Simulation summary

MnLaCaC₂ (Pnma)
functional: DFT-r2SCAN
conventional cell volume: 348.0 Å³
number of atoms in the cell: 20

NpNaN₂ (C2/m)
functional: DFT-r2SCAN
unit-cell volume (Z = 2): 121.0 Å³

body-centered cubic niobium
functional: DFT-PBEsol
unit cell volume (2 atoms): 35.05 Å³
volume per atom: 17.52 Å³

CsCl₃ (R3̄m)
functional: vdW-DF3-opt1
unit cell volume (hexagonal axes): 357.7 Å³
number of formula units Z: 3

Al3GaS4F4 (P3m1)
functional: PET-MAD-S 1.6+D3(BJ) (machine-learned potential)
conventional cell volume: 226.0 Å³
number of formula units Z: 1

Sr4PtO6 (R-3c)
functional: DFT-r2SCAN
unit cell volume (hexagonal axes, Z = 6): 980.1 Å³

Li₃Pt₇ (C2/m)
functional: PET-OMat-S (machine-learned potential)
volume of the unit cell: 290.3 Å³
number of atoms in the cell: 20

V₄As₂CN (P3̄m1)
functional: DFT-HSE06
cell volume V: 91.66 Å³
number of formula units Z: 1

Ti6SnSb2 (P-62m)
functional: DFT-r2SCAN
volume of the conventional unit cell (Z = 1): 171.0 Å³

Ga₃AgCa (I4mm)
functional: DFT-r2SCAN
unit cell volume (Z = 2): 199.2 Å³

Na₅PO₄Te (P4/nmm)
functional: DFT-r2SCAN
unit cell volume: 415.3 Å³
number of atoms in the cell: 22

Bi₂IBr (C2/m)
functional: r²SCAN+rVV10
cell volume V (16 atoms): 596.5 Å³
volume per atom: 37.28 Å³

NaLuSe2 (R-3m)
functional: DFT-HSE06
unit cell volume (hexagonal axes, Z = 3): 298.1 Å³
volume per atom: 24.84 Å³

YSc₂Ba (P4/mmm)
functional: DFT-PBEsol
conventional cell volume (4 atoms): 126.6 Å³

chalcopyrite copper gallium sulfide
functional: DFT-r2SCAN
unit-cell volume (16 atoms): 297.4 Å³

HfScCN (R3m)
functional: DFT-r2SCAN
unit-cell volume (hexagonal axes, Z = 3): 145.0 Å³